DFT results

Calculations on AlGeSi2Te (space group No. 166) with r2SCAN+rVV10 yield an electron mass in the lightest direction of 0.34 mₑ, an electron mass in the heaviest direction of 1.21 mₑ, an electrons' distance to the next band at their edge of 0.20 eV, an electrons' least distance to the next band, among the states near their edge of 0.01 eV, a distance from the electrons' edge to the other spin's of 0.00 eV and a hole mass in the lightest direction of 0.16 mₑ.